{"compound": "LaLuSbTe", "space_group": "R3m", "method": "LDA (VWN)", "N(E) within ~0.2 eV of E_F [states/eV per atom]": 0.446, "⟨v_F⟩ [10⁵ m/s]": 5.792}
{"compound": "Pt5Ga", "space_group": "C2/m", "method": "r²SCAN", "C11 [GPa]": 322, "C12 [GPa]": 229, "C13 [GPa]": 201, "C22 [GPa]": 287, "C23 [GPa]": 214, "C33 [GPa]": 331}
{"compound": "Co1 Ge1 Mn2", "space_group": "F-43m", "system": "sheared by +1.5% between the [110] and [001] axes", "method": "MACE-MPA-0 (machine-learned potential)", "softest optical mode frequency at q = 0 (negative if unstable) [cm⁻¹]": 201.5}
{"compound": "Sc1 Te2", "space_group": "C2/m", "method": "r²SCAN", "net spin moment [μB/atom]": 0.00}
{"compound": "Al4 Ge1 Pt1", "space_group": "P4/mmm", "method": "r²SCAN", "modulus of rigidity [GPa]": 48.6, "elastic modulus (E) [GPa]": 126, "Poisson's ratio ν": 0.30, "density ρ [g/cm3]": 5.84, "bulk modulus B [GPa]": 105, "universal anisotropy factor A_U": 1.1}
{"compound": "Cu2BeSiTe4", "space_group": "I-42m", "system": "at 300 K", "method": "r2SCAN+rVV10", "frequency at which the normalised accumulated lattice thermal conductivity reaches 50% [cm⁻¹]": 39, "frequency at which the normalised accumulated lattice thermal conductivity reaches 90% [cm⁻¹]": 81}
{"compound": "Hf1 Ir4 Si3 Y2", "space_group": "P-4m2", "method": "r²SCAN", "R(450 nm) [%]": 44, "R(550 nm) [%]": 44, "R(633 nm) [%]": 43, "R(650 nm) [%]": 44}
{"compound": "Cr1 S14 Si2 Y6", "space_group": "P1", "method": "r²SCAN", "net spin moment [μB/atom]": 0.00}